Simulation summary

formula, symmetry, system, method, remark, electronic heat capacity coefficient γ [mJ/(mol K²)]
Mo2TaHf, #225, -, PBEsol+DMFT, -, 12.088
ordered Sr0.5Ca0.5RuSi0.25Ge0.75, #107, ε_biax = +1.6% in the (001) plane, PBEsol+DMFT, -, 2.541
Al3Co4Nb, #123, -, PBEsol+DMFT, -, 9.128
Co2As, #139, -, PBEsol+DMFT, -, 6.213
WVSi3C5, P3m1, -, PBEsol+DMFT, -, 6.61
WTiO3(100) surface, #12, 5.2 Å thick film, PBEsol+DMFT, -, 4.830
PdRhMg4Ge2, #187, -, PBEsol+DMFT, -, 3.416
RbTcF6, Fm-3m, -, PBEsol+DMFT, "doubtful: the run may have ended in a false, metastable or unconverged electronic or spin state", 453.60
HfNbAg, P4/nmm, -, PBEsol+DMFT, -, 5.763
ordered LaCo4Al0.5Ga0.5, #71, -, PBEsol+DMFT, -, 110.76
PdTeSe4, P2/m, -, PBEsol+DMFT, -, 5.634
L10 AlTi, -, -, PBEsol+DMFT, -, 5.786
Au3Ti, #123, -, PBEsol+DMFT, -, 8.984
NbTaHf, #156, -, PBEsol+DMFT, -, 9.429
MnMoAs, #216, -, PBEsol+DMFT, -, 1.656
Cu2Y2O5, #12, -, PBEsol+DMFT, "doubtful: the run may have ended in a false, metastable or unconverged electronic or spin state", 31.734